Task: estimate the r²SCAN result for ZrWN2 (R-3m, #166).
Answer: cell volume (hexagonal axes, Z = 3) 132.1 Å³

Q: What does r2SCAN+U give for LiCr2SbO6 (R3)?
A: The cell volume (hexagonal axes, 30 atoms) is 308.4 Å³ and the volume per atom is 10.28 Å³.

Task: estimate the GGA-PBE result for V9Co3InGa3 (Pm, #6).
Answer: cell volume (Z = 1) 214.6 Å³

Task: estimate the r²SCAN result for YPdSn (P-6m2).
Answer: cell volume 133.8 Å³ and number of formula units Z 2

Q: What does GGA-PBE give for K2SnBr3I3 (Fmm2)?
A: The cell volume is 1459 Å³, the number of formula units Z is 4 and the volume per atom is 40.52 Å³.

Q: What does r²SCAN give for Na2TcO4 (Fd-3m, #227)?
A: The cell volume is 740.9 Å³ and the number of atoms in the cell is 56.

Task: estimate the GGA-PBE result for NaGaSe2 (Pna2_1, #33).
Answer: cell volume 449.6 Å³, number of atoms in the cell 16 and volume per atom 28.10 Å³

Q: What does GAM give for Pd2SSe (P-4m2, #115)?
A: The cell volume is 87.04 Å³ and the number of atoms in the cell is 4.

Q: What does GGA-PBEsol give for Mg2La2Ag3AuAl2 (C2, #5)?
A: The cell volume is 437.3 Å³ and the number of atoms in the cell is 20.

Task: estimate the r²SCAN result for SrInAgSe3 (Cmcm, #63).
Answer: cell volume 600.4 Å³ and number of atoms in the cell 24

Task: estimate the GGA-PBEsol result for RbPb2Cl5 (P21/c).
Answer: cell volume 882.2 Å³ and number of atoms in the cell 32

Q: What does GGA-PBEsol give for Y3As2Se (C2/m, #12)?
A: The cell volume (12 atoms) is 282.4 Å³ and the volume per atom is 23.54 Å³.